DFT results

r²SCAN predicts that MnKF6 (R-3m) (remark: another spin order may be lower) has a total magnetic moment of 2.0 μB/formula unit.

revPBE gives CuCoLa2Sb4 (P-4m2) (remark: another spin order may be lower) a total magnetic moment of 1.57 μB/formula unit.

r2SCAN+rVV10 predicts that BiRhNa (Pnma) has a total magnetic moment of 0.00 μB/formula unit.

r2SCAN+U predicts that RuCrY2O7 (Imma) has a total magnetic moment of 0.00 μB/formula unit.

r²SCAN gives AgLiB2S4 (I-4) a total magnetic moment of 0.00 μB/formula unit.

r²SCAN predicts that Ir7VN16 (P1) (remark: the magnetic order is undecided) has a total magnetic moment of 1.14 μB/formula unit.

r2SCAN+rVV10 predicts that PtNiS2 (P1) has a total magnetic moment of 0.00 μB/formula unit.

r²SCAN predicts that Sr2NpO5 (C2/c) has a total magnetic moment of 0.00 μB/formula unit.

r²SCAN predicts that Ta2BC (Cmcm) has a total magnetic moment of 0.00 μB/formula unit.

r²SCAN predicts that AlNi5Sc12 (Immm) has a total magnetic moment of 0.00 μB/formula unit.

r2SCAN+U+rVV10 predicts that CaMnSi2O6 (C2/c) has a total magnetic moment of 0.00 μB/formula unit.

r²SCAN predicts that AlGdO3 (Pm-3m) has a total magnetic moment of 0.00 μB/formula unit.

r²SCAN gives cubic perovskite FeCaO3 a total magnetic moment of 3.65 μB/formula unit.

r2SCAN+rVV10 predicts that AuGaO2 (P63/mmc) has a total magnetic moment of 0.00 μB/formula unit.

r²SCAN predicts that Ni3Pt (C2/m) has a total magnetic moment of 2.85 μB/formula unit.

r²SCAN predicts that Ga7Ge2 (P-31m) has a total magnetic moment of 0.00 μB/formula unit.

DFT-LDA predicts that L10 FeNi (P4/mmm) has a total magnetic moment of 3.11 μB/formula unit.

r2SCANh predicts that LiCuS (Pnma) has a total magnetic moment of 0.00 μB/formula unit.

r²SCAN predicts that Bi2SnSr (P4/mmm) has a total magnetic moment of 0.00 μB/formula unit.

r²SCAN gives BaF2 (P-62m) a total magnetic moment of 0.00 μB/formula unit.

r²SCAN gives K2Co(HPO3)2·2H2O (C2/m) a total magnetic moment of 0.00 μB/formula unit.

r²SCAN predicts that Th3ScPb3Bi (R3m) has a total magnetic moment of 0.00 μB/formula unit.

r²SCAN predicts that AlFeH6 (R-3) (remark: another spin order may be lower) has a total magnetic moment of 1.00 μB/formula unit.

r2SCAN+rVV10 gives PtCuZn2 (Fm-3m) a total magnetic moment of 0.00 μB/formula unit.